Computed values

Crystal & Space group & Theory & Magnetic moment [μB/formula unit] \\
\hline
KLaHf$_{2}$O$_{6}$ & No. 8 & r2SCAN meta-GGA & 0.00 \\